Task: estimate the r2SCAN+U fit to orders result for NiCoF6 (C2/m).
Answer: width of the magnon spectrum from mapping the energies of magnetic orders onto a spin model 115 meV, Curie–Weiss temperature Θ_CW from exchange parameters fitted to magnetic orderings -200 K, spin-wave velocity (total-energy mapping) 23.3 km/s and mean-field T_N from exchange constants fitted to magnetic orderings 332 K